Computed values

intermetallic CoRh<sub>4</sub>Al<sub>5</sub> (P4/m) by mBEEF => mean density of states in a window of roughly ±0.2 eV centred on E<sub>F</sub> 0.279 states/eV per atom
La6Co2Cu (Immm) by r²SCAN => volume 27.4 Å³ per atom